Simulation summary

rhombohedral LaTl2CsCl6 (space group R3)
functional: r2SCAN+SOC
energy separation of the spin-split valence bands: 0.00 meV
spin-splitting coefficient αVB: 0.05 eV Å
energy separation of the spin-split conduction bands: 130 meV
coefficient α of the linear-in-k spin splitting in the conduction band: 0.53 eV Å

orthorhombic In4NAs3 (space group Amm2), on the lattice of In4NP3
functional: MS2
density of electronic states g(E) within roughly 0.2 eV on either side of the Fermi level: 0.135 states/eV per atom

orthorhombic Zn4Zr (space group Imma)
functional: DFT (r2SCAN)
bulk resistivity times mean free path along the axis where the product is largest: 19.0 ×10⁻¹⁶ Ω m²

PdAu8Zn2 (space group C2/m)
functional: DFT (r2SCAN)
distance between the nearest gold and zinc atoms: 2.73 Å
distance between the nearest palladium and gold atoms: 2.80 Å

rhombohedral C12H18S6 (space group R-3)
functional: r2SCAN+rVV10
EFG Vzz (S): -23.2 ×10²¹ V/m²
S quadrupolar asymmetry parameter ηQ: 0.67
S quadrupolar coupling constant CQ (absolute value): 38.9 MHz
highest nuclear quadrupole resonance frequency of sulfur: 20.8 MHz

orthorhombic MoNbHf (space group Imma)
functional: hybrid DFT (HSE06)
theoretical band-gap energy: 0.00 eV

MoTeSe on Mo0.75W0.25S2
functional: r2SCAN+rVV10
interlayer binding energy: 17.6 meV Å⁻²
vertical distance between the layers: 3.46 Å
interfacial dipole shift: 0.000485 eV

cubic GaIn7P8 (space group F-43m)
functional: Boltzmann equation in r2SCAN+rVV10
anisotropy factor κ_lat(max)/κ_lat(min) at T = 300 K from the BTE with the r2SCAN meta-GGA: 1.00
lattice contribution to the thermal conductivity along the least conducting axis at 300 K, calculated by solving the BTE with the r²SCAN functional: 42.55 W/m-K
mean relative spectral width of the phonon modes at 300 K from Boltzmann transport theory at the r²SCAN level: 0.28 %
κl,avg (300 K, phonon BTE, r2SCAN): 42.55 W/m-K

hexagonal InLa3N2 (space group P63/mmc)
functional: DFT (r2SCAN)
average volume per atom: 23.4 A^3/atom

monoclinic HfCaRb2O4 (space group P2/c)
functional: an estimate of Ce³⁺'s light (r2SCAN+U ΔSCF and a learned potential's force constants, scaled to measurement)
estimated Eem (Ce³⁺, 5d→4f): 1.92 eV

rhombohedral BaTiO3 (space group R3m), N on O's site, in the growth that favours it most
functional: r2SCAN with HSE06 band edges
formation energy in the 0 charge state with the Fermi level at the valence band maximum: 2.12 eV
formation energy in the -1 charge state with the Fermi level at the valence band maximum: 3.77 eV

Ni2InS3 (space group P-3m1)
functional: DFT (r2SCAN)
N_3d(EF) of Ni in states/(eV·Ni atom): 0.26
N_5s(EF) of In in states/(eV·In atom): 0.16
N_5p(EF) of In in states/(eV·In atom): 0.12
N_3p(EF) of S in states/(eV·S atom): 0.14

monoclinic Hf2Se3S3 (space group Pm)
functional: r2SCAN+SOC
remark: The undoped crystal's own electrons and holes change the coefficient by 10 μV/K or more up to 10¹⁸ per cm³ at 600 K and up to 10¹⁹ at 900 K, and the second set's often at heavier doping and lower temperature too. Those values hang on the gap, and on giving electrons and holes the same relaxation time. r2SCAN usually makes a gap too narrow. HSE06 gives these bands a gap of 1.21 eV
relaxation-time-normalized electrical conductivity of the undoped crystal at 600 K: 0.0079 ×10¹⁸ per Ω m s
relaxation-time-normalized electrical conductivity of the undoped crystal at 900 K: 0.16 ×10¹⁸ per Ω m s

tetragonal ZnPt6Mg (space group P4/mmm)
functional: DFT (r2SCAN)
interband imaginary permittivity ε″ at 3 eV: 12
interband imaginary permittivity ε″ at 5 eV: 4.6

monoclinic CaP2N4 (space group Cc)
functional: DFT (r2SCAN)
remark: signs depend on the cell's orientation
r51 (electronic contribution): 1.05 pm/V
r13 (electronic contribution): 1.05 pm/V
r33 (electronic contribution): -0.59 pm/V
r21 (electronic contribution): 0.71 pm/V
r62 (electronic contribution): 0.69 pm/V
r23 (electronic contribution): -0.36 pm/V

trigonal CsGeSbCl6 (space group P312), on the lattice of CsGeSbBr6
functional: DD-PBE0
theoretical band-gap energy: 4.83 eV

YCo2NiGa4 (space group R-3m)
functional: r2SCAN+SOC
orbital magnetic moment of yttrium with spins along the a axis: 0.000 μ_B
orbital magnetic moment of cobalt with spins along the a axis: 0.064 μ_B

rhombohedral Ga2SeS (space group R3m)
functional: HSE06+D3(BJ)
average volume per atom: 22.2 A^3/atom

triclinic FeRbSbF6 (space group P1)
functional: hybrid DFT (HSE06)
theoretical minimum vertical gap between the valence and conduction bands: 4.13 eV
theoretical Eg (with SOC): 4.03 eV

rhombohedral Co16TiY2 (space group R3m)
functional: DFT (r2SCAN)
μ_Ti: -0.58 μ_B

tetragonal Al2ZnRh3(110) (space group P4/mmm)
functional: DFT (r2SCAN)
surface energy per unit area: 2.16 J m-2

hexagonal Mo3WSe2S6 (space group P-6m2), at 300 K
functional: r2SCAN+rVV10
lattice contribution to the thermal conductivity along a within one grain of size 100 nm: 36 W/m-K
b-axis κph within one 100 nm crystallite: 36 W/m-K
lattice thermal conductivity along the c axis within a single 100 nm grain: 0.43 W/m-K

tetragonal Cu2CaO4 (space group I41/a)
functional: DFT (r2SCAN)
ΔE_hull: 0.0 meV per atom
cohesive energy Ec: 4.54 eV per atom
density: 5.02 g cm⁻³

tetragonal AlNiAu2 (space group P4/mmm)
functional: DFT (r2SCAN)
C_abs/V of a small sphere in water (400–700 nm): 13 μm²/μm³
C_abs/V of a small sphere in water (700–1350 nm): 6.0 μm²/μm³

monoclinic GaBa12Si3S20 (space group Pm)
functional: r2SCAN+rVV10
shear modulus: 23.9 GPa
modulus of elasticity: 61.2 GPa
transverse contraction ratio: 0.28
density: 4.18 g cm⁻³
hydrostatic bulk modulus: 45.2 GPa
A^U: 0.12

tetragonal RuCr4Nb5 (space group P4/mmm)
functional: DFT (r2SCAN)
EFG Vzz (Ru): -1.91 ×10²¹ V/m²
Ru quadrupolar asymmetry parameter ηQ: 0.00
Ru quadrupolar coupling constant CQ (absolute value): 21.3 MHz
highest nuclear quadrupole resonance frequency of ruthenium: 6.39 MHz

LiAlP2S6 (space group C2/c), electrons
functional: HSE06+SOC
peak thermoelectric power factor per relaxation time at 300 K: 17 ×10¹⁰ W/(m K² s)
peak thermoelectric power factor per relaxation time at 600 K: 32 ×10¹⁰ W/(m K² s)
peak thermoelectric power factor per relaxation time at 900 K: 44 ×10¹⁰ W/(m K² s)

rhombohedral InFe2BiO6 (space group R3)
functional: r2SCAN+U and HSE06
position of the strongest infrared absorption band: 282 cm^-1
IR intensity of the most intense mode: 3866 km/mol
total IR intensity: 10840 km/mol
highest LO frequency of the IR-active modes: 657 cm^-1

rhombohedral V3Ti2KO12 (space group R-3c)
functional: DFT (r2SCAN)
conduction-band density-of-states effective mass: 6.8 m_e
effective density of states in the conduction band at 300 K: 4.4e+20 per cm³
energy offset of the second conduction band from the first: 0.00 eV
effective hole mass: 2.4 m_e
density of states effective mass of holes: 2.4 m_e
Nv at 300 K: 9.2e+19 per cm³

tetragonal Au7Ca2Ge (space group P-4m2)
functional: DFT (r2SCAN)
lightness (L*): 80
a* value: 4
b*: 11
C*ab: 12

monoclinic SrAs3 (space group C2/m)
functional: r2SCAN+rVV10 shifted to the HSE06 gap
theoretical E_onset − Eg: 0.63 eV
direct absorption edge (α = 10 μm⁻¹): 1.69 eV
optical absorption coefficient for vertical transitions at a wavelength of 589 nm: 20 per μm
ideal PCE at 0.5 μm absorber thickness (direct transitions only): 7.2 %

monoclinic Nb3CTe3 (space group P21/m)
functional: DFT (r2SCAN)
average Bader charge of Nb: 1.31 e
average Bader charge of C: -1.91 e
average Bader charge of Te: -0.67 e